Computed values

| Crystal | Space group | Functional | Result |
|---|---|---|---|
| Rh2CrSb | I4/mmm | DFT-r2SCAN | permittivity at 633 nm (ε1) 0.41; permittivity at 633 nm (ε2) 32 |
| La3Rh2 | R-3c | DFT-r2SCAN | permittivity at 633 nm (ε1) 2.2; permittivity at 633 nm (ε2) 17 |
| Nb2VPt | P42/mmc | DFT-r2SCAN | permittivity at 633 nm (ε1) -4.8; permittivity at 633 nm (ε2) 34 |
| La2NiAu | Pmn21 | DFT-r2SCAN | permittivity at 633 nm (ε1) -6.6; permittivity at 633 nm (ε2) 19 |
| Zr3Ni20B6 | Fm-3m | DFT-r2SCAN | permittivity at 633 nm (ε2) 23 |
| ScTiRu2 | P4/mmm | DFT-r2SCAN | permittivity at 633 nm (ε1) 12; permittivity at 633 nm (ε2) 30 |
| Ag2HgSnTe4 | I-42m | r²SCAN+rVV10 | permittivity at 633 nm (ε1) 7.3; permittivity at 633 nm (ε2) 6.3 |
| MgIrP | P21/c | DFT-r2SCAN | permittivity at 633 nm (ε1) 8.6; permittivity at 633 nm (ε2) 17 |